r2SCAN+DMFT at 600 K with a fixed double counting gives Ti3Ta3Mn6Ge5Si in P-62m (double counting: fixed, bands: r2scan, kelvin: 600) a smaller of the magnetic-ion shares of the valence and conduction band edge states in DMFT, taken as 0 when no gap exists or a wide band sets it of 0.00 %.
PBEsol+DMFT at 600 K with a fixed double counting gives V2GeAs in P21/m (double counting: fixed, bands: pbesol, kelvin: 600) a smaller of the magnetic-ion shares of the valence and conduction band edge states in DMFT, taken as 0 when no gap exists or a wide band sets it of 0.00 %.
PBEsol+DMFT at 600 K with a fixed double counting gives Zr4Mo3Mn5 in P-6m2 (double counting: fixed, kelvin: 600) a smaller of the magnetic-ion shares of the valence and conduction band edge states in DMFT, taken as 0 when no gap exists or a wide band sets it of 0.00 %.
PBEsol+DMFT at 600 K with a fixed double counting predicts that YV4S8 (yttrium vanadium sulfide) in P63/mmc (double counting: fixed, bands: pbesol, kelvin: 600) has a smaller of the magnetic-ion shares of the valence and conduction band edge states in DMFT, taken as 0 when no gap exists or a wide band sets it of 0.00 %.
r2SCAN+DMFT at 600 K with a fixed double counting gives LaFeGa5Ge (lanthanum iron gallium germanide) in P4mm (double counting: fixed, bands: r2scan, kelvin: 600) a smaller of the magnetic-ion shares of the valence and conduction band edge states in DMFT, taken as 0 when no gap exists or a wide band sets it of 0.00 %.
r2SCAN+DMFT at 600 K with a fixed double counting gives TaVMn2Sb2 (tantalum vanadium manganese antimonide) in P-4m2 (double counting: fixed, bands: r2scan, kelvin: 600) a smaller of the magnetic-ion shares of the valence and conduction band edge states in DMFT, taken as 0 when no gap exists or a wide band sets it of 0.00 %.
PBEsol+DMFT at 600 K with U = 5.9 eV and a fixed double counting gives Ca6FeSb2 in P-62m (u: 5.9, double counting: fixed, bands: pbesol, kelvin: 600) a smaller of the magnetic-ion shares of the valence and conduction band edge states in DMFT, taken as 0 when no gap exists or a wide band sets it of 0.00 %.
r2SCAN+DMFT at 600 K gives BaV3O8 in P21/m a smaller of the magnetic-ion shares of the valence and conduction band edge states in DMFT, taken as 0 when no gap exists or a wide band sets it of 48 %.